DFT results

- Al8O5(BO4)(BO3)3 [C2/m, no. 12], (101) surface plane, terminated by 2 O, with O, half a plane of Al2O2B4, Al and 2 O beneath, from the bulk band edges: HSE06 surface electron affinity 2.7 eV